- CuHf3Si3 (space group C2/m): DFT (r2SCAN) total magnetic moment per formula unit 0.00 μB
- TiSc3C2 (space group R-3m): DFT (r2SCAN) total magnetic moment per formula unit 0.00 μB